Calculated properties

Calculations on Mg₂CrN₃ (Cmc2₁, No. 36) (at 600 kelvin) with r2SCAN yield a lattice thermal conductivity along the a axis within a single 100 nm grain of 7.2 W/m-K, a phonon thermal conductivity in the b direction inside one 100 nm grain of 7.9 W/m-K and an intragrain lattice thermal conductivity along c for a grain size of 100 nm of 9.7 W/m-K.

Calculations on Zr₃Co₂Ru (P4/mmm, No. 123) with r2SCAN yield an average Bader charge of Zr of 1.41 e, an average Bader charge of Co of -1.30 e and an average Bader charge of Ru of -1.63 e.

With r2SCAN+rVV10, we obtain for the monoclinic HfO₂(11-1)/CdZnTe₂(100) [zincblende (110)] interface an ideal work of separation of 0.41 J m-2, a d_min (film–substrate) of 1.95 Å and an interface dipole of 0.04 eV.

With HSE06, we obtain for Zn5In2Te8 (C2) a computed band gap of 1.78 eV.

With anisotropic Eliashberg theory in r2SCAN, we obtain for Y₂Tc₃Rh (P6₃/mmc, No. 194) (spin-orbit: if heavy) a superconducting transition temperature from anisotropic Eliashberg theory in r2SCAN, including any correction for spin-orbit coupling of 1.3 K.

With r2SCAN, we obtain for a (131) slab of YCoGe₂ (Cmcm, No. 63) (Co-terminated, with Ge beneath) an isotropic part of the surface stress tensor (positive for tension) of 2.1 N/m.

With r2SCAN, we obtain for Hf2TiNi2Pd2As4 (Pm) a worst-axis ρ_0λ of 514 ×10⁻¹⁶ Ω m².

Calculations on Y6Co2Au (Immm) with r2SCAN yield an yttrium 4d occupation number per atom of 2.1, an occupied Y 4d band centre relative to E_F of -1.44 eV, a cobalt 3d occupation number per atom of 7.9, an occupied Co 3d band centre relative to E_F of -1.78 eV, a gold 5d occupation number per atom of 9.5 and an occupied Au 5d band centre relative to E_F of -4.87 eV.

With PET-OMat-S (machine-learned potential), we obtain for Cs2PbMnBr6 (P-3m1) a heat of formation of -1.41 eV per atom.

With r2SCAN+rVV10, we obtain for PuS₂Br₂ (C2/m, No. 12) a monolayer IP of 6.53 eV, an electron affinity of the monolayer of 5.79 eV, a monolayer total magnetic moment of 4 μB per formula unit, an overall nucleus-to-nucleus thickness of the 2D sheet of 4.04 Å, a basal spacing of the crystal of 6.48 Å and a shortest interlayer contact of 3.60 Å.

With HSE06, we obtain for PbHgCl4 (C2/c) a computed minimum direct band gap of 4.02 eV, a bandgap calculated with spin–orbit coupling (SOC) of 3.72 eV and a computed minimum direct band gap with spin-orbit coupling of 3.86 eV.

Calculations on ordered Mg₀.₇₅Cd₀.₂₅S (P-43m, No. 215) with r2SCAN yield a wavenumber of the highest-lying longitudinal polar phonon of 412 cm^-1.

With r2SCAN, we obtain for ordered SrGa₁.₅Al₀.₅ (P-6m2, No. 187) a bulk modulus B_0 of 46 GPa.

Calculations on CoCuGa₂ (P4/mmm, No. 123) with r2SCAN yield a small-sphere absorption in water over the 400–700 nm range of 16 μm²/μm³ and a small-sphere absorption in water over the 700–1350 nm range of 5.9 μm²/μm³.

Calculations on the (112) surface of MgPdCd2 (I4/mmm) (slab: large) with RPBE yield a DFT-RPBE adsorption energy E_ads of H of 0.12 eV, a DFT-RPBE CO adsorption energy of -0.60 eV and a difference in adsorption energy (H minus CO) calculated with the RPBE functional of 0.72 eV.

With r2SCAN+rVV10, we obtain for Fm-3m TbAs(100) on P63/mmc Nb2AlC(0001) an ideal work of separation of 2.70 J m-2, a d_min (film–substrate) of 2.66 Å and a ΔΦ (TbAs relative to Nb₂AlC) of -0.86 eV.